{"compound": "Li2ZnGeO4", "space_group": "Pmn21", "method": "r2SCAN", "shear modulus [GPa]": 46.4, "Young's modulus [GPa]": 120, "Poisson ratio": 0.29, "density [g/cm³]": 4.19, "hydrostatic bulk modulus [GPa]": 93.9, "universal anisotropy index": 0.21}
{"compound": "InGaBi2", "space_group": "I-42d", "method": "r²SCAN+rVV10", "shear modulus [GPa]": 20, "Young's modulus [GPa]": 51}